We ran r2SCAN on matlockite-type BaClF in P4/nmm (at 300 K) and found that its 100 × F_cubic/F_harmonic at classical thermal displacements is 21, its four-phonon share of heat-carrying phonon scattering in per cent is 8 and its coherences' conductivity κC as a percentage of total lattice thermal conductivity is 4.
When MgTe in R-3m (at 300 K) is calculated with r2SCAN+rVV10, the 100 × F_cubic/F_harmonic at classical thermal displacements is 21, the four-phonon share of heat-carrying phonon scattering in per cent is 12 and the coherences' conductivity κC as a percentage of total lattice thermal conductivity is 1.
We ran r2SCAN+rVV10 on TiF4 in C2/c, monoclinic (temp. 300 K) and found that its 100 × F_cubic/F_harmonic at classical thermal displacements is 18, its four-phonon share of heat-carrying phonon scattering in per cent is 27 and its coherences' conductivity κC as a percentage of total lattice thermal conductivity is 19.
We ran r2SCAN+rVV10 on ZrNBr in Pmmn (at 600 K) and found that its 100 × F_cubic/F_harmonic at classical thermal displacements is 18, its four-phonon share of heat-carrying phonon scattering in per cent is 24 and its coherences' conductivity κC as a percentage of total lattice thermal conductivity is 4.
We ran r2SCAN on HfFeRuSn in F-43m, cubic (temp. 300 K) and found that its 100 × F_cubic/F_harmonic at classical thermal displacements is 12, its four-phonon share of heat-carrying phonon scattering in per cent is 5 and its coherences' conductivity κC as a percentage of total lattice thermal conductivity is 0.00.
We ran r2SCAN+U on NiMoO4 in Cmcm, orthorhombic (temp. 600 K) and found that its 100 × F_cubic/F_harmonic at classical thermal displacements is 20, its four-phonon share of heat-carrying phonon scattering in per cent is 10 and its coherences' conductivity κC as a percentage of total lattice thermal conductivity is 8.
When CuInSeS in I212121 (at 300 K) is calculated with r2SCAN, the 100 × F_cubic/F_harmonic at classical thermal displacements is 22, the four-phonon share of heat-carrying phonon scattering in per cent is 17 and the coherences' conductivity κC as a percentage of total lattice thermal conductivity is 2.
When Er3GaS6 in Cmc21, orthorhombic (temp. 300 K) is calculated with r2SCAN, the 100 × F_cubic/F_harmonic at classical thermal displacements is 18, the four-phonon share of heat-carrying phonon scattering in per cent is 6 and the coherences' conductivity κC as a percentage of total lattice thermal conductivity is 6.
We ran r2SCAN+rVV10 on InAlS3 in Cmc21, orthorhombic (temp. 300 K) and found that its 100 × F_cubic/F_harmonic at classical thermal displacements is 16, its four-phonon share of heat-carrying phonon scattering in per cent is 9 and its coherences' conductivity κC as a percentage of total lattice thermal conductivity is 6.
When CdO in R3m, rhombohedral (temp. 300 K) is calculated with r2SCAN, the 100 × F_cubic/F_harmonic at classical thermal displacements is 25, the four-phonon share of heat-carrying phonon scattering in per cent is 21 and the coherences' conductivity κC as a percentage of total lattice thermal conductivity is 1.
When AlSbO3 in R-3, rhombohedral (temp. 600 K) is calculated with r2SCAN+rVV10, the 100 × F_cubic/F_harmonic at classical thermal displacements is 20, the four-phonon share of heat-carrying phonon scattering in per cent is 4 and the coherences' conductivity κC as a percentage of total lattice thermal conductivity is 3.
We ran r2SCAN on Y3Cu3Sb4 in I-43d, cubic (temp. 600 K) and found that its 100 × F_cubic/F_harmonic at classical thermal displacements is 25, its four-phonon share of heat-carrying phonon scattering in per cent is 11 and its coherences' conductivity κC as a percentage of total lattice thermal conductivity is 19.
We ran r2SCAN+rVV10 on Sr2Ca3As4 in P21/c (at 300 K) and found that its 100 × F_cubic/F_harmonic at classical thermal displacements is 18, its four-phonon share of heat-carrying phonon scattering in per cent is 11 and its coherences' conductivity κC as a percentage of total lattice thermal conductivity is 12.
We ran r2SCAN+rVV10 on CrAsSe4 in C2/m (at 600 K) and found that its 100 × F_cubic/F_harmonic at classical thermal displacements is 28, its four-phonon share of heat-carrying phonon scattering in per cent is 10 and its coherences' conductivity κC as a percentage of total lattice thermal conductivity is 4.
When BaLaAgSe2S in Cmcm, orthorhombic (temp. 600 K) is calculated with r2SCAN+rVV10, the 100 × F_cubic/F_harmonic at classical thermal displacements is 29, the four-phonon share of heat-carrying phonon scattering in per cent is 18 and the coherences' conductivity κC as a percentage of total lattice thermal conductivity is 13.
We ran r2SCAN on CoMnCr4S8 in F-43m, cubic (temp. 300 K) and found that its 100 × F_cubic/F_harmonic at classical thermal displacements is 16, its four-phonon share of heat-carrying phonon scattering in per cent is 4 and its coherences' conductivity κC as a percentage of total lattice thermal conductivity is 1.
When RbNa2BO3 in Pmmn (at 300 K) is calculated with r2SCAN, the 100 × F_cubic/F_harmonic at classical thermal displacements is 16, the four-phonon share of heat-carrying phonon scattering in per cent is 17 and the coherences' conductivity κC as a percentage of total lattice thermal conductivity is 13.
When half-Heusler ZrRhBi (temp. 600 K) is calculated with r2SCAN, the 100 × F_cubic/F_harmonic at classical thermal displacements is 19, the four-phonon share of heat-carrying phonon scattering in per cent is 7 and the coherences' conductivity κC as a percentage of total lattice thermal conductivity is 1.
We ran r2SCAN on Na4Ga3Si3O12Br in P-43n (at 600 K) and found that its 100 × F_cubic/F_harmonic at classical thermal displacements is 22, its four-phonon share of heat-carrying phonon scattering in per cent is 25 and its coherences' conductivity κC as a percentage of total lattice thermal conductivity is 33.
When CuPt-ordered GaAlAs2 (temp. 300 K) is calculated with r2SCAN, the 100 × F_cubic/F_harmonic at classical thermal displacements is 16, the four-phonon share of heat-carrying phonon scattering in per cent is 10 and the coherences' conductivity κC as a percentage of total lattice thermal conductivity is 0.00.
We ran r2SCAN on double perovskite Ba2ScNbO6 (temp. 300 K) and found that its 100 × F_cubic/F_harmonic at classical thermal displacements is 14, its four-phonon share of heat-carrying phonon scattering in per cent is 8 and its coherences' conductivity κC as a percentage of total lattice thermal conductivity is 7.
When InAlN2 in Pna21 (at 300 K) is calculated with r2SCAN, the 100 × F_cubic/F_harmonic at classical thermal displacements is 14, the four-phonon share of heat-carrying phonon scattering in per cent is 3 and the coherences' conductivity κC as a percentage of total lattice thermal conductivity is 0.00.
When Bi2MgHfO6 in P21/c, monoclinic (temp. 300 K) is calculated with r2SCAN, the 100 × F_cubic/F_harmonic at classical thermal displacements is 15, the four-phonon share of heat-carrying phonon scattering in per cent is 21 and the coherences' conductivity κC as a percentage of total lattice thermal conductivity is 27.
We ran r2SCAN+rVV10 on CuAsS2 in Pnma, orthorhombic (temp. 300 K) and found that its 100 × F_cubic/F_harmonic at classical thermal displacements is 21, its four-phonon share of heat-carrying phonon scattering in per cent is 9 and its coherences' conductivity κC as a percentage of total lattice thermal conductivity is 6.
When PtSiSb in P21/c (at 600 K) is calculated with r2SCAN, the 100 × F_cubic/F_harmonic at classical thermal displacements is 20, the four-phonon share of heat-carrying phonon scattering in per cent is 7 and the coherences' conductivity κC as a percentage of total lattice thermal conductivity is 1.
We ran r2SCAN on Ba3HfSn2O9 in P-3m1 (at 300 K) and found that its 100 × F_cubic/F_harmonic at classical thermal displacements is 14, its four-phonon share of heat-carrying phonon scattering in per cent is 10 and its coherences' conductivity κC as a percentage of total lattice thermal conductivity is 8.
When Sc2C in P-3m1 (at 600 K) is calculated with r2SCAN, the 100 × F_cubic/F_harmonic at classical thermal displacements is 22, the four-phonon share of heat-carrying phonon scattering in per cent is 6 and the coherences' conductivity κC as a percentage of total lattice thermal conductivity is 1.
We ran r2SCAN on Nd2O2(O2) in C2/m (at 600 K) and found that its 100 × F_cubic/F_harmonic at classical thermal displacements is 26, its four-phonon share of heat-carrying phonon scattering in per cent is 9 and its coherences' conductivity κC as a percentage of total lattice thermal conductivity is 5.
When HfZr2Se6 in P-3m1, trigonal (temp. 300 K) is calculated with r2SCAN+rVV10, the 100 × F_cubic/F_harmonic at classical thermal displacements is 18, the four-phonon share of heat-carrying phonon scattering in per cent is 6 and the coherences' conductivity κC as a percentage of total lattice thermal conductivity is 2.
We ran r2SCAN on K4Al3Si3O12Cl in P-43n (at 600 K) and found that its 100 × F_cubic/F_harmonic at classical thermal displacements is 20, its four-phonon share of heat-carrying phonon scattering in per cent is 16 and its coherences' conductivity κC as a percentage of total lattice thermal conductivity is 45.
We ran r2SCAN on Li3AlSiO5 in Pna21 (at 600 K) and found that its 100 × F_cubic/F_harmonic at classical thermal displacements is 22, its four-phonon share of heat-carrying phonon scattering in per cent is 9 and its coherences' conductivity κC as a percentage of total lattice thermal conductivity is 16.
When Ti(SeO3)2 in P21/c, monoclinic (temp. 300 K) is calculated with r2SCAN, the 100 × F_cubic/F_harmonic at classical thermal displacements is 15, the four-phonon share of heat-carrying phonon scattering in per cent is 31 and the coherences' conductivity κC as a percentage of total lattice thermal conductivity is 37.